Computed values

We ran hybrid DFT (HSE06) on Zn replacing In in zincblende InAs (F$\bar{4}$3m, cubic) and found that its transition level above valence band (0/-1) is 0.02 eV and its transition level below conduction band (0/-1) is 0.40 eV. As measured, InAs (F-43m) has a defect level above the valence band of 10 meV (for Zn, acceptor). As measured, InAs (zincblende, F-43m) has a defect level above the valence band of 0.01 eV (for Zn, shallow acceptor).